- HNa<sub>2</sub>O<sub>4</sub>P (P2<sub>1</sub>/c): DFT-r2SCAN modulus of elasticity in shear 27.4 GPa, modulus of elasticity 69.3 GPa, Poisson's ratio σ 0.27, volumetric mass density 2.61 g/cc, K 48.3 GPa, universal anisotropy factor A<sub>U</sub> 0.41; vs experimental value: HNa2O4P (nahpolite, P21/m): density = 2.58 g/cm³
- GeSnTe<sub>2</sub> (R-3m): r2SCAN+rVV10 modulus of elasticity in shear 38.6 GPa, modulus of elasticity 92.1 GPa, Poisson's ratio σ 0.19, volumetric mass density 6.41 g/cc, K 50.1 GPa, universal anisotropy factor A<sub>U</sub> 1.8
- Ir<sub>2</sub>La<sub>2</sub>TiZr (Ibam): DFT-r2SCAN modulus of elasticity in shear 21.5 GPa, modulus of elasticity 59.9 GPa, Poisson's ratio σ 0.40, volumetric mass density 9.37 g/cc, K 95.9 GPa, universal anisotropy factor A<sub>U</sub> 1.0
- CuGaMnS<sub>3</sub> (Cm): DFT-r2SCAN modulus of elasticity in shear 28 GPa, modulus of elasticity 75 GPa
- GaIr<sub>4</sub>TiZn<sub>2</sub> (P4/mmm): DFT-r2SCAN modulus of elasticity in shear 112 GPa, modulus of elasticity 291 GPa, Poisson's ratio σ 0.30, volumetric mass density 15.3 g/cc, K 247 GPa, universal anisotropy factor A<sub>U</sub> 0.18
- Ga<sub>2</sub>IrPdTi<sub>2</sub> (P-6m2): DFT-r2SCAN modulus of elasticity in shear 48.0 GPa, modulus of elasticity 131 GPa, Poisson's ratio σ 0.36, volumetric mass density 9.87 g/cc, K 146 GPa, universal anisotropy factor A<sub>U</sub> 1.5
- B<sub>3</sub>Rh<sub>7</sub> (P6<sub>3</sub>mc): DFT-r2SCAN modulus of elasticity in shear 68.6 GPa, modulus of elasticity 189 GPa, Poisson's ratio σ 0.38, volumetric mass density 10.8 g/cc, K 258 GPa, universal anisotropy factor A<sub>U</sub> 0.50; vs experimental value: density = 10.823 g/cm³ (X-ray)
- AsSe<sub>3</sub>Te (P2<sub>1</sub>/m): r2SCAN+rVV10 modulus of elasticity in shear 16 GPa, modulus of elasticity 41 GPa
- Al<sub>5</sub>Sr<sub>2</sub>Zn<sub>3</sub> (P-4m2): DFT-r2SCAN modulus of elasticity in shear 36.3 GPa, modulus of elasticity 90.3 GPa, Poisson's ratio σ 0.24, volumetric mass density 4.00 g/cc, K 58.9 GPa, universal anisotropy factor A<sub>U</sub> 0.41
- GeTe<sub>4</sub>Y<sub>4</sub> (C2/m): r2SCAN+rVV10 modulus of elasticity in shear 31.8 GPa, modulus of elasticity 77.2 GPa, Poisson's ratio σ 0.21, volumetric mass density 5.56 g/cc, K 44.8 GPa, universal anisotropy factor A<sub>U</sub> 0.55
- Gd2CuTiO6 (Pmc21): r2SCAN+U modulus of elasticity in shear 63 GPa, modulus of elasticity 164 GPa
- Pd<sub>2</sub>PtSc<sub>4</sub>Zn (R-3m): DFT-r2SCAN modulus of elasticity in shear 35.1 GPa, modulus of elasticity 95.7 GPa, Poisson's ratio σ 0.36, volumetric mass density 7.54 g/cc, K 116 GPa, universal anisotropy factor A<sub>U</sub> 0.55
- Al<sub>12</sub>MgZn<sub>3</sub> (P4/mmm): DFT-r2SCAN modulus of elasticity in shear 32.5 GPa, modulus of elasticity 86.5 GPa, Poisson's ratio σ 0.33, volumetric mass density 3.51 g/cc, K 85.2 GPa, universal anisotropy factor A<sub>U</sub> 0.15
- SrSc2Pd3 (P4/mmm): DFT-r2SCAN modulus of elasticity in shear 29.3 GPa, modulus of elasticity 78.6 GPa, Poisson's ratio σ 0.34, volumetric mass density 6.81 g/cc, K 81.6 GPa, universal anisotropy factor A<sub>U</sub> 0.16
- AgAu<sub>2</sub>Sc<sub>3</sub> (P4/mmm): DFT-r2SCAN modulus of elasticity in shear 39.7 GPa, modulus of elasticity 106 GPa, Poisson's ratio σ 0.33, volumetric mass density 9.02 g/cc, K 106 GPa, universal anisotropy factor A<sub>U</sub> 0.64
- InY<sub>2</sub>Zn (P4/mmm): DFT-r2SCAN modulus of elasticity in shear 38.1 GPa, modulus of elasticity 95.6 GPa, Poisson's ratio σ 0.25, volumetric mass density 6.07 g/cc, K 64.5 GPa, universal anisotropy factor A<sub>U</sub> 1.2